Computed values

GeLa₈Sb₅ in I4̄, #82 | r2SCAN+rVV10 | volume of the unit cell (Z = 2): 896.0 Å³